Compound, Space group, System, Method, Remark, Result
cubic Cs2LiFeC6N6, "Fm-3m, no. 225", -, r2SCAN meta-GGA, -, NV (300 K) 3.2e+20 cm⁻³; energy offset ΔE to the next same-spin valence band 0.01 eV; magnitude of the VBM offset between spin channels 0.60 eV
monoclinic Pt2FeV2, "C2/m, no. 12", -, r2SCAN meta-GGA, -, magnetic moment per atom 0.09 μB/atom
Sr(001) on MoSi2(001), -, -, r2SCAN+rVV10, this method failed its lab check, interfacial cleavage energy 2.07 J/m^2; work of adhesion (lesser of the work of separation and twice the metal surface energy) 0.84 J/m^2; θc 0 deg
Ba2P2Se6, P21/c, at 600 K, r2SCAN+rVV10, -, frequency at which the normalised accumulated lattice thermal conductivity for 100 nm crystallites reaches 50% 26 cm⁻¹; frequency at which the normalised accumulated lattice thermal conductivity for 100 nm crystallites reaches 90% 71 cm⁻¹